Simulation summary

r2SCAN meta-GGA gives the (111) facet of cubic Mg<sub>3</sub>GeN (space group Pm-3m) an electron work function of 4.25 eV.
r2SCAN meta-GGA predicts that the (001) facet of monoclinic Ca<sub>2</sub>MgRuO<sub>6</sub> (space group P2<sub>1</sub>/c) (terminated by 2 O over MgRu) has an electron work function of 5.40 eV.
r2SCAN meta-GGA gives the (12-38) facet of rhombohedral Zr<sub>3</sub>Ru<sub>4</sub>In (space group R-3m) an electron work function of 3.70 eV.
r2SCAN meta-GGA predicts that the (11-21) surface of h-ZrRuP (space group P-62m) (ending in RuP over Zr) has an electron work function of 4.12 eV.
r2SCAN meta-GGA predicts that the (111) facet of Heusler Ni<sub>2</sub>NbAl (terminated by Ni over Nb) has an electron work function of 4.61 eV.
r2SCAN meta-GGA predicts that the (100) facet of monoclinic Fe<sub>5</sub>C<sub>2</sub> (space group C2/c) (terminated by Fe over C) has an electron work function of 4.16 eV.
r2SCAN meta-GGA predicts that the (100) facet of tetragonal Zr<sub>4</sub>Fe<sub>4</sub>Si<sub>7</sub> (space group I4/mmm) (terminated by Si over 2 Zr) has an electron work function of 4.06 eV.
vdW-DF3-opt2 gives the (112̄0) surface of Al₆Cu₂CoRh (space group No. 156) (8.1 Å slab) an electron work function of 4.81 eV.
DFT-LDA gives a slab model of the (010) surface of Ca<sub>2</sub>PdAu (thickness ≈ 9 Å, indices referred to the ordered cell) an electron work function of 2.84 eV.
r2SCAN meta-GGA gives the (001) facet of tetragonal Zn<sub>3</sub>Al<sub>5</sub> (space group P4/mmm) (terminated by Zn over Zn and Al) an electron work function of 4.44 eV.
r2SCAN meta-GGA gives the (10-12) surface of TbZnAl (space group P63/mmc) an electron work function of 3.49 eV.
GAM predicts that a slab model of the (110) surface of Sc<sub>2</sub>ZnGa (around 9 angstroms thick, outermost gallium swapped out for aluminum) has an electron work function of 3.64 eV.
r2SCAN meta-GGA gives the (110) facet of cubic Sr<sub>3</sub>Pt<sub>4</sub>Al<sub>4</sub> (space group I-43m) (terminated by 2 Sr over Pt) an electron work function of 2.67 eV.
r2SCAN meta-GGA gives the (210) facet of cubic TiVRe<sub>2</sub> (space group Fm-3m) an electron work function of 4.20 eV.
r2SCAN meta-GGA predicts that the (111) surface of BaRh2 (space group Fd-3m) (ending in Ba over 3 Rh) has an electron work function of 1.56 eV.
r2SCAN meta-GGA predicts that the (013) facet of orthorhombic Sc<sub>2</sub>Au (space group Pnma) has an electron work function of 3.62 eV.
r2SCAN meta-GGA predicts that the (110) facet of CsCl-type ScAl has an electron work function of 3.74 eV.
r2SCAN meta-GGA predicts that the (001) facet of monoclinic BaCuN (space group C2/c) (terminated by a half-occupied layer of Ba over Ba and N) has an electron work function of 2.02 eV.
DFT (PBEsol) predicts that the (11-20) facet of hexagonal IrCo (space group P-6m2) (thickness t = 5.3 Å) has an electron work function of 5.01 eV.
r2SCAN meta-GGA predicts that the (100) facet of rock-salt ScAs (space group Fm-3m) (terminated by ScAs over ScAs) has an electron work function of 4.34 eV.
DFT (PBEsol) predicts that the (110) surface of FeNi2 (space group I4/mmm) (7.0 Å film) has an electron work function of 4.79 eV.
DFT (PBEsol) predicts that the (100) surface of Sc2ZnAl2 (space group P4/mbm) (13.1 Å film) has an electron work function of 3.55 eV.
r2SCAN meta-GGA gives the (331) surface of Heusler Co2MnSi (space group Fm-3m) an electron work function of 4.34 eV.
r2SCAN meta-GGA predicts that the (11-20) surface of Zr2B (space group R3m) (9.5 Å film) (remark: doubtful: the cells may differ in a second way, such as a distortion that only some of them made, so their differences needn't come from the stated change) has an electron work function of 3.23 eV.